{"formula": "Y4InC2Bi", "sg": "P-6m2", "xc": "r²SCAN", "Y-4d N(E_F) per eV per Y atom": 0.29, "In-5s N(E_F) per eV per In atom": 0.045, "In-5p N(E_F) per eV per In atom": 0.32, "C-2p N(E_F) per eV per C atom": 0.018, "Bi-6s N(E_F) per eV per Bi atom": 0.012, "Bi-6p N(E_F) per eV per Bi atom": 0.34}